DFT results

Calculations on Ca2Zn2P2Te (R-3m) with r2SCAN+rVV10 yield a theoretical density of 4.29 g/cm^3, a formation energy with respect to competing phases of 45 meV atom⁻¹ and a cohesion energy of 3.59 eV atom⁻¹.

With r2SCAN meta-GGA, we obtain for hexagonal Rb2W4O13 (P6, hexagonal) a theoretical density of 6.57 g/cm^3, a formation energy with respect to competing phases of 6 meV atom⁻¹ and a cohesion energy of 6.07 eV atom⁻¹.

Calculations on Cs4AuI3 (Pm-3m) with r2SCAN+rVV10 yield a theoretical density of 4.23 g/cm^3, a formation energy with respect to competing phases of 70 meV atom⁻¹ and a cohesion energy of 2.77 eV atom⁻¹.

Calculations on tetragonal Ba2CuHgO4 (P4/mmm, tetragonal) with r2SCAN meta-GGA yield a theoretical density of 6.88 g/cm^3 and a cohesion energy of 4.30 eV atom⁻¹.

With r2SCAN meta-GGA, we obtain for orthorhombic TlF3 (Pnma, orthorhombic) a theoretical density of 8.66 g/cm^3, a formation energy with respect to competing phases of -223 meV atom⁻¹ and a cohesion energy of 3.19 eV atom⁻¹. When it is measured, the density is 8.65 g/cm³ (orthorhombic).

Calculations on Ti2CIn MAX phase with GGA-PBEsol yield a theoretical density of 6.298 g/cm^3, a mean nearest-neighbour distance of 2.330 Å, a lattice parameter a of 3.108 Å, a c-axis lattice parameter of 14.03 Å and an average distance from the In site to its 6 nearest neighbors of 3.000 Å. As measured, it has a density of 6.19 g/cm³ (X-ray diffraction) and a = 3.13, c = 14.06 Å (MAX phase).

With r2SCAN meta-GGA, we obtain for rhombohedral VWN2 (R3m, rhombohedral) a theoretical density of 11.18 g/cm^3, a cohesion energy of 6.40 eV atom⁻¹ and a density of states at the Fermi level of 0.127 per eV per atom.

With r2SCAN meta-GGA, we obtain for hexagonal KGaSi (P63/mmc, hexagonal) a theoretical density of 2.81 g/cm^3, a formation energy with respect to competing phases of -31 meV atom⁻¹ and a cohesion energy of 2.98 eV atom⁻¹.

Calculations on tetragonal ThAsS (P4/nmm, tetragonal) with DFT-LDA yield a theoretical density of 8.81 g/cm^3 and a density of states at the Fermi level of 0.34 per eV per atom.

Calculations on triclinic Sb2O2ICl (P-1, triclinic) with r2SCAN meta-GGA yield a theoretical density of 4.47 g/cm^3, a formation energy with respect to competing phases of 31 meV atom⁻¹ and a cohesion energy of 3.32 eV atom⁻¹.

With GGA-PBE, we obtain for TiB4 (Cmcm) a theoretical density of 3.84 g/cm^3, a formation energy with respect to competing phases of 123 meV atom⁻¹, a cohesion energy of 6.57 eV atom⁻¹ and a density of states at the Fermi level of 0.07 per eV per atom.

With r2SCAN meta-GGA, we obtain for tetragonal Ru(CN)2 (P42/mnm, tetragonal) a theoretical density of 3.93 g/cm^3, a formation energy with respect to competing phases of 399 meV atom⁻¹ and a cohesion energy of 5.83 eV atom⁻¹.